Calculated properties

| Crystal | Space group | Theory | Result |
|---|---|---|---|
| Br1 F4 K1 | P4/mmm | PBE0 | cell volume V 119.4 Å³; number of atoms in the cell 6 |
| Hg1 Se2 W1 | P-6m2 | r2SCAN+rVV10 | cell volume V 90.16 Å³; number of formula units Z 1 |